First-principles data

CrFeGe [P-3m1, trigonal] by r2SCAN => convex hull distance ΔE<sub>hull</sub> 62 meV per atom, energy of cohesion 3.99 eV/atom, density of states at the Fermi level 0.53 per eV per atom, γ<sub>band</sub> 3.75 mJ/(mol K²), ρ<sub>calc</sub> 7.79 g/cm3
Nb<sub>6</sub>SnSb [Pm-3, cubic] by r2SCAN => convex hull distance ΔE<sub>hull</sub> 0.0 meV per atom, energy of cohesion 5.85 eV/atom, density of states at the Fermi level 1.11 per eV per atom, γ<sub>band</sub> 20.96 mJ/(mol K²), ρ<sub>calc</sub> 8.94 g/cm3, formation enthalpy with spin-orbit coupling -0.297 eV/atom
Ba<sub>2</sub>In<sub>3</sub>Sn<sub>4</sub> [Cmce, orthorhombic] by r2SCAN => convex hull distance ΔE<sub>hull</sub> 42 meV per atom, energy of cohesion 3.16 eV/atom, density of states at the Fermi level 0.42 per eV per atom, γ<sub>band</sub> 8.82 mJ/(mol K²), ρ<sub>calc</sub> 6.59 g/cm3, formation enthalpy with spin-orbit coupling -0.464 eV/atom
YCu<sub>4</sub>Ga<sub>6</sub> [P-6m2, hexagonal] by r2SCAN => convex hull distance ΔE<sub>hull</sub> 83 meV per atom, energy of cohesion 3.57 eV/atom, density of states at the Fermi level 0.32 per eV per atom, γ<sub>band</sub> 8.2 mJ/(mol K²), ρ<sub>calc</sub> 7.43 g/cm3
Mg<sub>14</sub>SnBi [Amm2, orthorhombic] by r2SCAN => convex hull distance ΔE<sub>hull</sub> 86 meV per atom, energy of cohesion 1.86 eV/atom, density of states at the Fermi level 0.37 per eV per atom, γ<sub>band</sub> 13.9 mJ/(mol K²), ρ<sub>calc</sub> 2.99 g/cm3, formation enthalpy with spin-orbit coupling -0.008 eV/atom
MgPd<sub>3</sub>Sn [C2/c, monoclinic] by r2SCAN => convex hull distance ΔE<sub>hull</sub> 33 meV per atom, energy of cohesion 4.06 eV/atom, density of states at the Fermi level 0.31 per eV per atom, γ<sub>band</sub> 3.70 mJ/(mol K²), ρ<sub>calc</sub> 9.43 g/cm3, formation enthalpy with spin-orbit coupling -0.603 eV/atom
Ba6GeS2Cl3 [C2/m] by r²SCAN+rVV10 => convex hull distance ΔE<sub>hull</sub> 10 meV per atom, energy of cohesion 4.41 eV/atom, density of states at the Fermi level 0.25 per eV per atom, γ<sub>band</sub> 7.1 mJ/(mol K²), ρ<sub>calc</sub> 4.37 g/cm3
AgRhPuO<sub>6</sub> [C2/c, monoclinic] by r2SCAN => convex hull distance ΔE<sub>hull</sub> 94 meV per atom, energy of cohesion 4.63 eV/atom, density of states at the Fermi level 0.34 per eV per atom, γ<sub>band</sub> 7.20 mJ/(mol K²), ρ<sub>calc</sub> 7.89 g/cm3, formation enthalpy with spin-orbit coupling -1.523 eV/atom
CrP<sub>2</sub>Se<sub>6</sub> [R3, rhombohedral] by r²SCAN+rVV10 => convex hull distance ΔE<sub>hull</sub> 22 meV per atom, energy of cohesion 3.29 eV/atom, density of states at the Fermi level 0.47 per eV per atom, γ<sub>band</sub> 9.99 mJ/(mol K²), ρ<sub>calc</sub> 4.47 g/cm3
Sr<sub>2</sub>Pd<sub>5</sub>Au<sub>5</sub> [Pmmm, orthorhombic] by r2SCAN => convex hull distance ΔE<sub>hull</sub> 0.0 meV per atom, energy of cohesion 3.97 eV/atom, density of states at the Fermi level 0.32 per eV per atom, γ<sub>band</sub> 9.0 mJ/(mol K²), ρ<sub>calc</sub> 11.74 g/cm3, formation enthalpy with spin-orbit coupling -0.542 eV/atom
YbCo<sub>5</sub>P<sub>3</sub> [Pnma, orthorhombic] by r2SCAN => convex hull distance ΔE<sub>hull</sub> 0.0 meV per atom, energy of cohesion 4.71 eV/atom, density of states at the Fermi level 0.58 per eV per atom, γ<sub>band</sub> 12.24 mJ/(mol K²), ρ<sub>calc</sub> 8.71 g/cm3, formation enthalpy with spin-orbit coupling -0.741 eV/atom
La<sub>2</sub>Ag<sub>2</sub>In [Cmmm, orthorhombic] by r2SCAN => convex hull distance ΔE<sub>hull</sub> 0.0 meV per atom, energy of cohesion 3.65 eV/atom, density of states at the Fermi level 0.77 per eV per atom, γ<sub>band</sub> 9.05 mJ/(mol K²), ρ<sub>calc</sub> 7.56 g/cm3
AgIn<sub>3</sub>Sn<sub>2</sub> [Cmmm, orthorhombic] by r2SCAN => convex hull distance ΔE<sub>hull</sub> 135 meV per atom, energy of cohesion 2.66 eV/atom, density of states at the Fermi level 0.41 per eV per atom, γ<sub>band</sub> 5.82 mJ/(mol K²), ρ<sub>calc</sub> 7.54 g/cm3, formation enthalpy with spin-orbit coupling 0.105 eV/atom
Ba<sub>2</sub>Pd<sub>3</sub>As<sub>5</sub> [Ibam, orthorhombic] by r2SCAN => convex hull distance ΔE<sub>hull</sub> 89 meV per atom, energy of cohesion 3.81 eV/atom, density of states at the Fermi level 0.46 per eV per atom, γ<sub>band</sub> 10.8 mJ/(mol K²), ρ<sub>calc</sub> 7.40 g/cm3
Ba7BiTe5 [Cmcm] by r²SCAN+rVV10 => convex hull distance ΔE<sub>hull</sub> 40 meV per atom, energy of cohesion 4.18 eV/atom, density of states at the Fermi level 0.17 per eV per atom, γ<sub>band</sub> 5.2 mJ/(mol K²), ρ<sub>calc</sub> 5.15 g/cm3, formation enthalpy with spin-orbit coupling -1.818 eV/atom
Ca2NiAgN [P4/mmm] by r2SCAN => convex hull distance ΔE<sub>hull</sub> 35 meV per atom, energy of cohesion 3.84 eV/atom, density of states at the Fermi level 0.38 per eV per atom, γ<sub>band</sub> 4.45 mJ/(mol K²), ρ<sub>calc</sub> 4.77 g/cm3
Ba5PdAu2N [Cmc21] by r2SCAN => convex hull distance ΔE<sub>hull</sub> 64 meV per atom, energy of cohesion 3.50 eV/atom, density of states at the Fermi level 0.60 per eV per atom, γ<sub>band</sub> 12.78 mJ/(mol K²), ρ<sub>calc</sub> 6.54 g/cm3, formation enthalpy with spin-orbit coupling -0.609 eV/atom
SrFe2Sn2 [Pmmn] by r2SCAN => convex hull distance ΔE<sub>hull</sub> 254 meV per atom, energy of cohesion 3.64 eV/atom, density of states at the Fermi level 0.57 per eV per atom, γ<sub>band</sub> 6.75 mJ/(mol K²), ρ<sub>calc</sub> 6.29 g/cm3, formation enthalpy with spin-orbit coupling -0.109 eV/atom
Am2O2I [C2/m] by r2SCAN => convex hull distance ΔE<sub>hull</sub> 0.0 meV per atom, energy of cohesion 5.07 eV/atom, density of states at the Fermi level 0.41 per eV per atom, γ<sub>band</sub> 4.85 mJ/(mol K²), ρ<sub>calc</sub> 9.50 g/cm3, formation enthalpy with spin-orbit coupling -2.778 eV/atom
zircon-type YCrO<sub>4</sub> by r2SCAN => convex hull distance ΔE<sub>hull</sub> 0.0 meV per atom, energy of cohesion 6.00 eV/atom, density of states at the Fermi level 0.52 per eV per atom, γ<sub>band</sub> 7.44 mJ/(mol K²), ρ<sub>calc</sub> 4.31 g/cm3
Ag3InCl7 [Cm] by r²SCAN+rVV10 => convex hull distance ΔE<sub>hull</sub> 66 meV per atom, energy of cohesion 2.82 eV/atom, density of states at the Fermi level 0.38 per eV per atom, γ<sub>band</sub> 9.9 mJ/(mol K²), ρ<sub>calc</sub> 4.10 g/cm3
Au2BiSb2 [R-3m] by r²SCAN+rVV10 => convex hull distance ΔE<sub>hull</sub> 60 meV per atom, energy of cohesion 3.13 eV/atom, density of states at the Fermi level 0.45 per eV per atom, γ<sub>band</sub> 5.35 mJ/(mol K²), ρ<sub>calc</sub> 10.37 g/cm3, formation enthalpy with spin-orbit coupling 0.032 eV/atom
LaPt<sub>2</sub>ZnSi [P4/nmm, tetragonal] by r2SCAN => convex hull distance ΔE<sub>hull</sub> 1 meV per atom, energy of cohesion 5.34 eV/atom, density of states at the Fermi level 0.67 per eV per atom, γ<sub>band</sub> 7.90 mJ/(mol K²), ρ<sub>calc</sub> 10.98 g/cm3, formation enthalpy with spin-orbit coupling -1.037 eV/atom
Ca3IrGe3 [Cmcm] by r2SCAN => convex hull distance ΔE<sub>hull</sub> 39 meV per atom, energy of cohesion 4.29 eV/atom, density of states at the Fermi level 0.42 per eV per atom, γ<sub>band</sub> 7.00 mJ/(mol K²), ρ<sub>calc</sub> 5.78 g/cm3, formation enthalpy with spin-orbit coupling -0.715 eV/atom